r2SCAN+U gives LiCdWF₈ [I4̄, No. 82] a tungsten electric field gradient (Vzz) of 11.8 ×10²¹ V/m² and a W quadrupolar asymmetry parameter ηQ of 0.00.
r2SCAN+rVV10 gives KNaTlCl₃ [P2₁/m, No. 11] a potassium electric field gradient (Vzz) of 0.53 ×10²¹ V/m², a K quadrupolar asymmetry parameter ηQ of 0.55, a size of the K NMR quadrupolar coupling CQ of 0.774 MHz, a highest-frequency K NQR line of 0.406 MHz, a sodium electric field gradient (Vzz) of 0.87 ×10²¹ V/m² and a Na quadrupolar asymmetry parameter ηQ of 0.81.